Calculated properties

compound & space group & case & method & remark & result \\
\hline
CdBaO$_{2}$ & #62 & - & r2SCAN+D4 & - & calculated bandgap energy 1.49 eV \\
YSeI & #59 & (001)-plane biaxial strain: -3% & optB88-vdW & - & energy difference ΔE with respect to the unstrained lattice 16.91 meV atom⁻¹; average in-plane normal stress (+ tensile, − compressive) -2.599 GPa \\
GaAuZr & #186 & - & r2SCAN & - & electronic density of states N(E$_{F}$) with SO coupling 0.30 per eV per atom \\
Ti3In5 & Cmmm & - & r2SCAN+SOC & - & N(E) within ~0.2 eV of E$_{F}$ 0.593 states/eV per atom \\
Th2PuO6 & P-3m1 & - & r2SCAN+U & - & cell volume per atom 14.2 Å3/atom \\
PtNiS$_{4}$ & #10 & - & r2SCAN+rVV10 & - & Pugh's ratio B/G 1.91; speed of sound (longitudinal) 3.78 km s⁻¹; v$_{t}$ 2.10 km s⁻¹; mean sound speed 2.34 km s⁻¹; Θ$_{D}$ 263 K; minimum lattice thermal conductivity κ$_{min}$ 0.63 W m⁻¹ K⁻¹ \\
Ba2GeTe2Se2 & P21/m & Sb on Ge's site & DD-RSH-CAM & - & (0/+) CTL above the VBM 0.92 eV; (0/+) CTL below the CBM 1.01 eV; (-/0) CTL above the VBM 1.19 eV; (-/0) CTL below the CBM 0.74 eV \\
La2Te2S & Cmc21 & electrons & HSE06+SOC & - & absolute Seebeck coefficient S(T = 600 K) at doping level N = 1e+18 cm⁻³ -508 μV K⁻¹; absolute Seebeck coefficient S(T = 600 K) at doping level N = 1e+19 cm⁻³ -312 μV K⁻¹; absolute Seebeck coefficient S(T = 600 K) at doping level N = 1e+20 cm⁻³ -137 μV K⁻¹; absolute Seebeck coefficient S(T = 600 K) at doping level N = 1e+21 cm⁻³ -28 μV K⁻¹ \\
α-AlF$_{3}$ & #167 & interstitial Ta & r2SCAN with HSE06 band edges & - & number of unpaired electrons (q = -2) 1 \\
C$_{12}$H$_{16}$N$_{4}$NiO$_{4}$S & #15 & - & r2SCAN+rVV10 & - & V$_{zz}$ at the Ni nucleus -4.46 ×10²¹ V/m²; quadrupole asymmetry parameter for nickel 0.95; absolute value of eQV_zz/h at the nickel nucleus 17.5 MHz; highest nuclear quadrupole resonance frequency of nickel 9.96 MHz; V$_{zz}$ at the S nucleus 0.65 ×10²¹ V/m²; quadrupole asymmetry parameter for sulfur 0.67 \\
(0001) Ni$_{2}$LaSi surface & #166 & outermost layer half a layer of La, subsurface Ni & r2SCAN & - & mean tensile surface stress (τ$_{11}$ + τ$_{22}$)/2 0.3 N/m \\
AuLuOSe & #67 & - & HSE06 & - & minimum optical phonon frequency ω$_{min}$ at the Γ point (imaginary modes negative) 24.82 cm⁻¹ \\
Ga$_{2}$In$_{5}$ & #2 & - & r2SCAN & - & ρλ along the worst axis 13.9 ×10⁻¹⁶ Ω m² \\
GaZnSrBa & #216 & - & r2SCAN & - & electronic DOS at the Fermi energy 0.89 per eV per atom \\
PdTi$_{2}$Si$_{2}$ & #12 & - & r2SCAN & - & V$_{zz}$ at the Pd nucleus -3.46 ×10²¹ V/m²; quadrupole asymmetry parameter for palladium 0.27; absolute value of eQV_zz/h at the palladium nucleus 55.2 MHz; highest nuclear quadrupole resonance frequency of palladium 16.3 MHz \\
CuPd$_{3}$La$_{2}$Ge$_{4}$ & #115 & - & r2SCAN & - & width of the energy range where the principal components of Re ε differ in sign 0.00 eV; average imaginary part of the interband relative permittivity (800–2500 nm) 28 \\
SiH2SeS & P1 & - & r2SCAN+rVV10 shifted to the HSE06 gap & - & n (λ = 589 nm, E at 29° to c) 2.13; index of refraction at 589 nm along a principal axis tilted 13° from a 2.17; n (λ = 589 nm, E at 5° to b) 2.29 \\
α-Pt$_{2}$Si & - & (100) plane strained biaxially by +2.4%, remaining dimensions unchanged & PBEsol & - & minimum optical phonon frequency ω$_{min}$ at the Γ point (imaginary modes negative) 117.6 cm⁻¹ \\
amorphous Si$_{30.1}$B$_{7.5}$O$_{44.3}$N$_{18.1}$ & - & - & r2SCAN+rVV10 & a learned potential made the glass & Born effective charge averaged over B atoms 2.06 e; Born effective charge averaged over N atoms -2.02 e; Born effective charge averaged over O atoms -1.71 e; Born effective charge averaged over Si atoms 3.23 e \\
Mg$_{2}$SrF$_{6}$ & #162 & - & HSE06 & - & calculated bandgap energy 9.32 eV \\
TlWOBr$_{4}$ & #12 & neutral vacant Br site (site 2 of 2), vs. pure elements, 28 atoms/cell & r2SCAN & doubtful: it includes the strain energy of another functional's geometry & defect formation enthalpy ΔH$_{f}$ 2.26 eV \\
CuSi$_{2}$O$_{5}$ & #10 & - & r2SCAN+U+rVV10 & - & cell volume per atom 11.4 Å3/atom \\
(01$\bar{1}$2) ε-Al$_{30}$Mg$_{23}$ surface & - & outermost layer Mg (out of MgAl), subsurface Mg, MgAl and Al & r2SCAN & - & E$_{vac}$ − E$_{F}$ 3.72 eV \\
Mg4ZnGa & R-3m & - & r2SCAN & - & interband imaginary permittivity ε″ at 0.5 eV 73; interband imaginary permittivity ε″ at 0.75 eV 54; interband imaginary permittivity ε″ at 1 eV 24; interband imaginary permittivity ε″ at 1.25 eV 11; interband imaginary permittivity ε″ at 1.5 eV 5.3; interband imaginary permittivity ε″ at 2 eV 3.8 \\
Zr$_{8}$C$_{3}$Bi$_{2}$N$_{3}$ & #164 & - & r2SCAN & - & electronic density of states N(E$_{F}$) with SO coupling 0.37 per eV per atom \\
(11$\bar{2}$0) CuPt$_{2}$Co$_{4}$ surface & #166 & film thickness 3.9 Å & PBEsol & - & magnetic moment 1.18 μ_B/atom \\
Ga$_{3}$PtY$_{2}$ & #69 & - & r2SCAN & - & wavelength at the reflectance minimum 400 nm; R$_{min}$ at the reflectivity dip 40 % \\
NiAs-type CrTe & #194 & - & r2SCAN & - & Fermi-level DOS projected onto Cr 3d orbitals (per eV per Cr atom) 0.38; Fermi-level DOS projected onto Te 5s orbitals (per eV per Te atom) 0.037; Fermi-level DOS projected onto Te 5p orbitals (per eV per Te atom) 0.27 \\
(111) ScBiO$_{3}$ surface & #15 & outermost layer half a layer of O, subsurface Bi & r2SCAN & - & shift of the outer O atoms toward the vacuum, relative to the slab midplane -0.09 angstrom \\
(21$\bar{3}$0) BiSnIn surface & #194 & - & r2SCAN+rVV10 & - & surface energy 0.51 J m-2 \\
SrSi$_{6}$ & #123 & - & r2SCAN & - & N(E) within ~0.2 eV of E$_{F}$ 0.498 states/eV per atom \\
MgGeTeO$_{6}$ & #163 & interstitial H, atomic chemical potentials pinned by the products of host decomposition & r2SCAN with HSE06 band edges & further charges may be stable & formation energy at the VBM for charge state +1 -2.24 eV; formation energy at the VBM for charge state -1 6.27 eV \\